DFT results

NbCuNi [#28]
functional: SOGGA
volume of the unit cell (12 atoms): 153.8 Å³

NaEuTl2 [P4/mmm]
functional: SevenNet-l3i5 (machine-learned potential)
volume of the unit cell: 119.5 Å³
number of atoms in the cell: 4

Ba₂LaMg [#99]
functional: DFT (r2SCAN)
volume of the unit cell (4 atoms): 188.4 Å³
volume per atom: 47.10 Å³

ordered Ba₀.₅Sr₀.₅HfO₃ [#44]
functional: DFT-PBEsol
volume of the unit cell (20 atoms): 277.2 Å³

Ag₂CdGeS₂Te₂ [#42]
functional: HISS
volume of the unit cell: 871.6 Å³
number of atoms in the cell: 32
volume per atom: 27.24 Å³

ordered In₀.₆Al₀.₄As₀.₄Sb₀.₆ [#8]
functional: DFT-PBEsol
volume of the unit cell: 593.4 Å³
number of atoms in the cell: 20

Na₄AuTl [#69]
functional: DFT (r2SCAN)
volume of the unit cell: 1261 Å³
number of atoms in the cell: 48

In₃Al₂P₄As [#8]
functional: PET-OMAD-S (machine-learned potential)
volume of the unit cell: 476.9 Å³
number of formula units Z: 2